Simulation summary

rhombohedral nickel(III) fluoride (R$\bar{3}$c, no. 167) | r2SCAN meta-GGA | unit cell volume (hexagonal axes): 255.6 Å³ | number of formula units Z: 6 | volume per atom: 10.65 Å³
rubidium hexachlorozirconate (P$\bar{3}$m1, no. 164) | DFT (PBEsol) | volume of the unit cell (9 atoms): 253.9 Å³
SnGaIn$_{2}$HgP$_{5}$ (C222$_{1}$, no. 20) | r²SCAN+rVV10 | unit-cell volume (Z = 4): 966.0 Å³ | volume per atom: 24.15 Å³
MgGaZn$_{2}$ (P$\bar{1}$, no. 2) | HISS | unit cell volume: 68.06 Å³ | number of formula units Z: 1
Au$_{10}$Mg$_{3}$Y$_{4}$ (Cmce, no. 64) | r2SCAN meta-GGA | volume of the unit cell: 1371 Å³ | number of atoms in the cell: 68 | volume per atom: 20.16 Å³
MgZrPt2 (P4/mmm) | r2SCAN meta-GGA | unit cell volume: 70.00 Å³ | number of formula units Z: 1
PbMnHf (P$\bar{6}$2c, no. 190) | DFT (PBE) | unit cell volume: 352.4 Å³ | number of formula units Z: 6
rubidium tetrabromoaurate(III) (P2$_{1}$/c, no. 14) | PET-OMat-S (machine-learned potential) | cell volume (12 atoms): 451.3 Å³
BaBr2F8 (I-4) | r2SCAN meta-GGA | volume of the unit cell (44 atoms): 750.2 Å³
Pd$_{4}$Y$_{3}$Si$_{4}$ (Immm, no. 71) | r2SCAN meta-GGA | cell volume V (Z = 2): 391.8 Å³
Sn$_{2}$SrSb$_{2}$ (R$\bar{3}$m, no. 166) | r2SCAN meta-GGA | cell volume (hexagonal axes): 492.4 Å³ | number of atoms in the cell: 15 | volume per atom: 32.83 Å³
La$_{3}$CSb (Cmcm, no. 63) | r2SCAN meta-GGA | cell volume V: 566.6 Å³ | number of atoms in the cell: 20
RuKAsO$_{6}$ (P312, no. 149) | r2SCAN meta-GGA | unit cell volume: 130.0 Å³ | number of atoms in the cell: 9
In$_{2}$PSb (R3m, no. 160) | DFT (PBE) | conventional cell volume (hexagonal axes): 376.3 Å³ | number of formula units Z: 3
NaSbF6 (P312) | HSE06 hybrid DFT | conventional cell volume (Z = 1): 124.1 Å³
carborundum (P3m1, no. 156) | DFT-LDA | unit-cell volume (Z = 6): 126.4 Å³
NaCl-type calcium monotelluride | HSE06 hybrid DFT | unit-cell volume: 259.8 Å³ | number of atoms in the cell: 8
Ni$_{3}$PtPdCo$_{3}$ (Fmmm, no. 69) | DFT (PBEsol) | unit-cell volume (64 atoms): 744.4 Å³
Re3Fe2Si3 (P63/mcm) | r2SCAN meta-GGA | unit cell volume: 198.1 Å³ | number of atoms in the cell: 16
Zn$_{3}$Li$_{5}$NaS$_{6}$ (P31m, no. 157) | r2SCAN meta-GGA | unit cell volume (Z = 1): 258.9 Å³
Ga$_{2}$CoMg (Pnma, no. 62) | r2SCAN meta-GGA | unit-cell volume (Z = 4): 240.5 Å³ | volume per atom: 15.03 Å³
SnZrHf$_{2}$Se$_{8}$ (C2/m, no. 12) | rev-vdW-DF2 | unit cell volume (24 atoms): 624.7 Å³
Ti2Mo2C3Si (P63/mmc) | DFT (PBE) | volume of the conventional unit cell: 186.9 Å³ | number of atoms in the cell: 16
Pt$_{3}$Ni$_{7}$ (C2/m, no. 12) | r2SCAN meta-GGA | unit-cell volume (20 atoms): 243.0 Å³